First-principles data

Within r2SCAN, Rb3Ag (space group P21/m) is found to have a cell volume of 529.6 Å³, a number of atoms in the cell of 8 and a volume per atom of 66.20 Å³.

Within PBEsol, Sc3BN4 (space group P3m1, No. 156) is found to have a cell volume (8 atoms) of 98.68 Å³.

ordered Cd0.5Mg0.375Zn0.125S0.25Te0.75 (space group Cm, No. 8) was studied in PET-OMAD-S (machine-learned potential), where its cell volume equals 971.8 Å³, its number of atoms in the cell equals 32 and its volume per atom equals 30.37 Å³.

Sn2Zn4CdMg5 (space group I4/mmm, No. 139) was studied in HSE06, where its cell volume equals 482.7 Å³, its number of formula units Z equals 2 and its volume per atom equals 20.11 Å³.

Sn3Ge12Si (space group R3m) was studied in SevenNet-l3i5 (machine-learned potential), where its cell volume (hexagonal axes) equals 1224 Å³ and its number of formula units Z equals 3.

Within r2SCAN+rVV10, cesium germanium tribromide (CsGeBr3) (space group P4mm, No. 99) is found to have a cell volume of 168.5 Å³ and a number of formula units Z of 1.

Within r2SCAN, NaCl-type neodymium bismuthide is found to have a cell volume of 275.4 Å³ and a number of atoms in the cell of 8.

Within r2SCAN, Ti4N5 (space group I4/m, No. 87) is found to have a cell volume (Z = 2) of 183.1 Å³.

Within r2SCAN, KYSe2 (space group P-3m1) is found to have a cell volume of 118.0 Å³ and a number of atoms in the cell of 4.

Al2Cu5Ti3 (space group P4/mmm, No. 123) was studied in PBEsol, where its cell volume (10 atoms) equals 134.1 Å³.

Within PBEsol, Ta2ZrCN2 (space group Pm) is found to have a cell volume of 72.47 Å³ and a number of formula units Z of 1.

Within PET-OMat-S (machine-learned potential), cesium hexachlororuthenate(IV) (Cs2RuCl6) (space group Fm-3m, No. 225) is found to have a cell volume of 1172 Å³, a number of atoms in the cell of 36 and a volume per atom of 32.55 Å³.

Within HSE06, ZnMoN2 (space group P63mc) is found to have a cell volume (Z = 2) of 83.04 Å³ and a volume per atom of 10.38 Å³.

Within HSE06, FeSi2 (space group P42/mnm) is found to have a cell volume (Z = 2) of 85.12 Å³.

Within HSE06, Ag2Ta3 (space group Fmmm, No. 69) is found to have a cell volume of 352.6 Å³ and a number of formula units Z of 4.

Magnéli phase V5O9 was studied in optB88-vdW, where its cell volume (28 atoms) equals 282.0 Å³ and its volume per atom equals 10.07 Å³.

Within r2SCAN, CoMgNaH6 (space group F-43m, No. 216) is found to have a cell volume (Z = 4) of 329.4 Å³.

Within rev-vdW-DF2, Ta2I2F11 (space group C2, No. 5) is found to have a cell volume of 549.3 Å³ and a number of formula units Z of 2.

Hg2Cd4Se2TeS3 (space group C2, No. 5) was studied in r2SCAN, where its cell volume (24 atoms) equals 677.5 Å³.

ZrPbO4 (space group I4_1/a, No. 88) was studied in r2SCAN, where its cell volume (Z = 4) equals 292.1 Å³.

4H-cadmium iodide was studied in r2SCAN+D4, where its cell volume (6 atoms) equals 219.8 Å³.

Co2MoNb (space group Cmmm, No. 65) was studied in LDA, where its cell volume (8 atoms) equals 101.8 Å³.

SnSrF4 (space group R-3m, No. 166) was studied in PBEsol, where its cell volume (hexagonal axes, Z = 3) equals 289.2 Å³.

AlGaZnSeS2Te (space group P1, No. 1) was studied in r2SCAN+SOC, where its cell volume equals 170.0 Å³ and its number of atoms in the cell equals 7.